Simulation summary

According to r2SCAN+rVV10, Cu2 H1 Se2 (C2/m, monoclinic) has a minimum hydrogen–selenium bond distance d_min of 1.47 angstrom and a minimum copper–selenium bond distance d_min of 2.38 angstrom.
At the r²SCAN level, Ge1 Ir2 Na2 S6 (C2/m, monoclinic) shows a minimum iridium–sulfur bond distance d_min of 2.37 angstrom, a minimum germanium–sulfur bond distance d_min of 2.43 angstrom and a minimum sodium–sulfur bond distance d_min of 2.85 angstrom.
According to r²SCAN, Ag1 Mn1 Zn2 (Fm-3m, cubic) has a minimum silver–zinc bond distance d_min of 2.69 angstrom and a minimum manganese–zinc bond distance d_min of 2.69 angstrom.
At the r2SCAN+rVV10 level, K4NaI5 (R-3m) shows a minimum sodium–iodine bond distance d_min of 3.29 angstrom and a minimum potassium–iodine bond distance d_min of 3.48 angstrom.
According to r2SCAN+rVV10, Cu2 Rb2 Se4 Th1 (C2/m, monoclinic) has a minimum copper–selenium bond distance d_min of 2.47 angstrom, a minimum thorium–selenium bond distance d_min of 2.90 angstrom and a minimum rubidium–selenium bond distance d_min of 3.38 angstrom.
According to r²SCAN, La3 Sn1 Zn1 (C2/m, monoclinic) has a smallest zinc–zinc separation d_min of 2.89 angstrom, a minimum lanthanum–zinc bond distance d_min of 3.06 angstrom, a smallest lanthanum–lanthanum separation d_min of 3.17 angstrom and a minimum lanthanum–tin bond distance d_min of 3.22 angstrom.
According to r²SCAN, Y2Pd3AuSn4 (P-4m2) has a minimum palladium–tin bond distance d_min of 2.55 angstrom, a minimum gold–tin bond distance d_min of 2.69 angstrom and a minimum yttrium–tin bond distance d_min of 3.34 angstrom.
At the r2SCAN+rVV10 level, Ca1 In1 K2 Sb2 (Ibam, orthorhombic) shows a minimum indium–antimony bond distance d_min of 3.09 angstrom, a minimum calcium–antimony bond distance d_min of 3.12 angstrom and a minimum potassium–antimony bond distance d_min of 3.57 angstrom.
At the r2SCAN+rVV10 level, AcNb6Cl18 (R-3) shows a minimum niobium–chlorine bond distance d_min of 2.44 angstrom and a minimum actinium–chlorine bond distance d_min of 2.88 angstrom.
At the r²SCAN level, Al1 Pt4 Y1 (Cmmm, orthorhombic) shows a minimum platinum–aluminum bond distance d_min of 2.56 angstrom and a minimum yttrium–platinum bond distance d_min of 2.92 angstrom.
According to r2SCAN+rVV10, Ce1 Cu1 Se3 Tl1 (Cmcm, orthorhombic) has a minimum copper–selenium bond distance d_min of 2.42 angstrom, a minimum cerium–selenium bond distance d_min of 2.84 angstrom and a minimum thallium–selenium bond distance d_min of 3.30 angstrom.
At the r2SCAN+U+rVV10 level, Ce1 Cl6 K1 V1 (P-31c, trigonal) shows a minimum vanadium–chlorine bond distance d_min of 2.51 angstrom, a minimum cerium–chlorine bond distance d_min of 2.76 angstrom and a minimum potassium–chlorine bond distance d_min of 3.07 angstrom.
According to r²SCAN, Zr2Rh3Cd (P-3m1) has a minimum zirconium–rhodium bond distance d_min of 2.72 angstrom and a minimum rhodium–cadmium bond distance d_min of 2.81 angstrom.
According to r²SCAN, C1 Na4 O4 (P1, triclinic) has a minimum carbon–oxygen bond distance d_min of 1.29 angstrom and a minimum sodium–oxygen bond distance d_min of 2.18 angstrom.
At the r²SCAN level, Ba2 Hf3 O8 (C2/m, monoclinic) shows a minimum hafnium–oxygen bond distance d_min of 2.05 angstrom and a minimum barium–oxygen bond distance d_min of 2.58 angstrom.
According to r²SCAN, Mn2 Pt1 Ta1 (P4/mmm, tetragonal) has a minimum manganese–platinum bond distance d_min of 2.70 angstrom and a minimum tantalum–manganese bond distance d_min of 2.70 angstrom.